Simulation summary

Nb2LaN3 (Immm) | r²SCAN | elastic modulus c11 323 GPa | elastic modulus c12 88.9 GPa | elastic modulus c13 146 GPa | elastic modulus c22 544 GPa | elastic modulus c23 167 GPa | elastic modulus c33 442 GPa
NbTa6Ti (Amm2) | r²SCAN | elastic modulus c11 244 GPa | elastic modulus c12 148 GPa | elastic modulus c13 144 GPa | elastic modulus c22 255 GPa | elastic modulus c23 134 GPa | elastic modulus c33 252 GPa